DFT results

Q: What does r²SCAN give for Mg12AgIn3 (P4/mmm)?
A: The imaginary dielectric function ε2 (interband only) at 3 eV is 5.6 and the imaginary dielectric function ε2 (interband only) at 5 eV is 1.0.

Task: estimate the r²SCAN result for Ba3Sr2Ca2 intermetallic (C2/m).
Answer: magnetization 0.002 T and spin polarization at EF 35 %

Q: What does r²SCAN give for V5Al3 intermetallic (I4/mmm)?
A: The average net Bader charge per V atom is 0.16 e and the average net Bader charge per Al atom is -0.27 e.

Q: What does r²SCAN give for SbO(AsO4) (P212121)?
A: The elastic modulus c11 is 157 GPa, the elastic modulus c12 is 40.9 GPa, the elastic modulus c13 is 50.7 GPa, the elastic modulus c22 is 76.4 GPa, the elastic modulus c23 is 53.3 GPa and the elastic modulus c33 is 105 GPa.

Q: What does PET-OMat-S (machine-learned potential) give for Na2CuAsS4 (I-42m)?
A: The lowest zone-center optical phonon frequency (negative if imaginary) is 73.20 1/cm.

Task: estimate the r²SCAN result for Zr2IrGa2 intermetallic (P4/mbm).
Answer: ⟨ε2^inter⟩ (800–2500 nm) 26

Q: What does r2SCAN+rVV10 give for Sr6ZnN (strontium zinc nitride) (C2/m)?
A: The E_exf (unrelaxed layer) is 52.8 meV Å⁻², the bulk layer spacing d is 6.05 Å and the minimum interatomic separation between neighbouring layers is 4.25 Å.

Task: estimate the r2SCAN+rVV10 result for the trigonal Si3N4(10-10)/Bi2Al4O9(010) interface.
Answer: W_sep 2.44 J/m^2, closest atomic contact across the interface 1.58 Å and interface dipole 0.902 eV

Task: estimate the CHGNet 0.3.0 (machine-learned potential) result for ordered NbMo2.5W2.5 (P2/c).
Answer: cell volume per atom 16.4 A^3/atom

Task: estimate the r2SCAN+rVV10 result for caesium tribromide (CsBr3) (Pnma).
Answer: n(Cs 5p) per atom summed over filled states 6.0, DOS-weighted average of E − E_VBM over occupied Cs 5p states -6.58 eV, n(Br 4p) per atom summed over filled states 5.3 and DOS-weighted average of E − E_VBM over occupied Br 4p states -1.50 eV

Q: What does r2SCAN+D3(BJ) give for La2InSbTe6 (Cm)?
A: The lowest zone-center optical phonon frequency (negative if imaginary) is -28.86 1/cm.

Task: estimate the r²SCAN result for YCoAl intermetallic (Pnma).
Answer: main component Vzz of the EFG tensor at Al -1.80 ×10²¹ V/m², asymmetry parameter of the electric field gradient at Al 0.04, Al quadrupolar coupling magnitude 6.38 MHz and frequency of the uppermost Al NQR line 1.91 MHz